Calculated properties

When K4CoMo3O12 (P-1) is calculated with r2SCAN+U, the unit-cell volume is 701.2 Å³ and the number of atoms in the cell is 40.
We ran DFT-LDA on W2SiP (P4mm) and found that its volume of the unit cell (4 atoms) is 54.42 Å³.
When Bi6SeS5Te3 (Cm) is calculated with HSE06+D3, the unit cell volume is 872.9 Å³ and the number of atoms in the cell is 30.
We ran r2SCAN meta-GGA on NbTiO4 (I-4m2) and found that its conventional cell volume is 148.5 Å³, its number of atoms in the cell is 12 and its volume per atom is 12.37 Å³.
When Sn6Al2Zn8SrBa3 (Fmm2) is calculated with PET-MAD-S 1.6 (machine-learned potential), the unit-cell volume is 1941 Å³ and the number of atoms in the cell is 80.
We ran DFT-LDA on BN (P-6m2) and found that its unit cell volume (Z = 2) is 34.27 Å³.
We ran r2SCAN+rVV10 on InRhBa2 (Cm) and found that its unit cell volume (8 atoms) is 313.6 Å³.
We ran DFT (PBEsol) on Al4GaAs4Sb (Imm2) and found that its conventional cell volume is 481.9 Å³, its number of atoms in the cell is 20 and its volume per atom is 24.09 Å³.
We ran PET-MAD-S 1.6 (machine-learned potential) on MoGeSi (Cmmm) and found that its unit cell volume (Z = 4) is 169.6 Å³.
When AlNaTe2 (P-4m2) is calculated with r2SCAN+rVV10, the volume of the unit cell is 134.6 Å³, the number of atoms in the cell is 4 and the volume per atom is 33.65 Å³.
We ran r2SCAN meta-GGA on Nb2ZrC2 (R3m) and found that its conventional cell volume (hexagonal axes) is 206.5 Å³, its number of atoms in the cell is 15 and its volume per atom is 13.77 Å³.
When Zn4S3Se (Amm2) is calculated with MACE-MPA-0+D3(BJ) (machine-learned potential), the unit cell volume is 324.9 Å³, the number of atoms in the cell is 16 and the volume per atom is 20.31 Å³.
We ran DFT (PBEsol) on AuTi4AsN2 (P-6m2) and found that its cell volume (8 atoms) is 102.2 Å³.
When beta-ZrBaF6 is calculated with DFT (PBE), the conventional cell volume (32 atoms) is 497.3 Å³ and the volume per atom is 15.54 Å³.
We ran r2SCAN meta-GGA on Mg2SiSe4 (I-42m) and found that its conventional cell volume is 378.9 Å³ and its number of formula units Z is 2.
When C16H4F6N2S2 (P-1) is calculated with HSE06+D3, the volume of the conventional unit cell is 365.3 Å³ and the number of atoms in the cell is 30.
We ran optB86b-vdW on LiPt4PdSb (P4/mmm) and found that its unit-cell volume is 116.0 Å³ and its number of atoms in the cell is 7.
When Sc5AlN6 (C2/m) is calculated with SevenNet-0 (machine-learned potential), the conventional cell volume is 264.3 Å³, the number of formula units Z is 2 and the volume per atom is 11.01 Å³.
When Rb3P (P6/mmm) is calculated with DFT-LDA, the cell volume is 199.5 Å³ and the number of atoms in the cell is 4.
We ran HSE06 hybrid DFT on anatase (TiO2) and found that its unit cell volume is 135.6 Å³, its number of formula units Z is 4 and its volume per atom is 11.30 Å³.
We ran rev-vdW-DF2 on Hg2SeTe (P3m1) and found that its volume of the conventional unit cell is 269.3 Å³, its number of formula units Z is 2 and its volume per atom is 33.66 Å³.
When CuFe8 (I4/mmm) is calculated with r2SCAN meta-GGA, the volume of the unit cell (18 atoms) is 211.9 Å³.
When A-type Gd2O3 is calculated with MACE-MPA-0+D3(BJ) (machine-learned potential), the unit-cell volume is 70.45 Å³, the number of atoms in the cell is 5 and the volume per atom is 14.09 Å³.
We ran MACE-MPA-0 (machine-learned potential) on NbTaCr2C4 (P2/m) and found that its cell volume V (8 atoms) is 78.45 Å³.